First-principles data

formula	symmetry	case	functional	result
Nb2CrB2	P4/mbm	-	r²SCAN	V/N 11.4 Å^3/atom
GdSbO4	P2/c	-	PET-OMat-S (machine-learned potential)	compression modulus 112 GPa
Y2Ga	Pnma	(001) surface	r2SCAN+rVV10	E_vac − EF 3.16 eV
La2Rh3PdIn2	P3m1	-	r²SCAN	average interband ε₂ between 800 and 2500 nm 38
MgHg2Se2S	Cmc2_1	-	GW (G0W0 from r2SCAN)	theoretical smallest valence-to-conduction band separation at the same k-point 1.47 eV; quasiparticle weight at the valence band maximum 0.74; quasi-particle pole strength at the conduction band bottom 0.78; theoretical E_gap with SO coupling 1.42 eV; theoretical direct gap Eg,dir with spin-orbit coupling included 1.42 eV
beta-SrCN2	-	electrons in the conduction band	HSE06+SOC	maximum PF/τ at 300 K 3.2 ×10¹⁰ W/(m K² s); maximum PF/τ at 600 K 9.0 ×10¹⁰ W/(m K² s); maximum PF/τ at 900 K 16 ×10¹⁰ W/(m K² s)
Hg3ZnSeSTe2	P3m1	1 + 1 superlattice	SCAN	V/N 29.2 Å^3/atom
MgGa2Se4	Cmcm	-	PBEsol	compression modulus 69 GPa